First-principles data

Calculations on Bi3 Pb1 Te2 (No. 164) with r2SCAN+rVV10 yield a cell volume of 201.1 Å³ and a number of formula units Z of 1.
Calculations on La1 P2 Rh2 (No. 139) with r2SCAN yield a conventional cell volume of 166.8 Å³ and a number of atoms in the cell of 10.
With PBEsol, we obtain for Ba1 Ga1 Zn1 (No. 129) a unit cell volume of 156.2 Å³, a number of atoms in the cell of 6 and a volume per atom of 26.03 Å³.
With PBE, we obtain for B2 AuMg (Pm-3m) a unit cell volume (2 atoms) of 36.13 Å³.
Calculations on Co2FeNi6 (C2/m) with EAM (force field) yield a unit cell volume (Z = 2) of 198.4 Å³.
Calculations on La1 Sb3 V1 (No. 57) with r2SCAN+rVV10 yield a unit cell volume (20 atoms) of 517.4 Å³ and a volume per atom of 25.87 Å³.
Calculations on BeWO4 (F-43m) with HSE06 yield a unit cell volume of 473.8 Å³ and a number of atoms in the cell of 24.
Calculations on Cu2 Fe1 Ru1 S4 (No. 121) with r2SCAN yield a unit-cell volume of 284.6 Å³, a number of atoms in the cell of 16 and a volume per atom of 17.79 Å³.
With PBEsol, we obtain for C3 Hf2 V1 (No. 71) a cell volume V of 134.2 Å³ and a number of atoms in the cell of 12.
Calculations on MgO (magnesium oxide) (No. 156) with SevenNet-0 (machine-learned potential) yield a volume of the conventional unit cell of 123.0 Å³, a number of formula units Z of 5 and a volume per atom of 12.30 Å³.
Calculations on Ga1 O1 Sr1 (No. 11) with r2SCAN yield a unit-cell volume of 867.8 Å³ and a number of atoms in the cell of 48.
Calculations on cubic Laves phase Au2Na with PBEsol yield a cell volume V (Z = 8) of 474.1 Å³.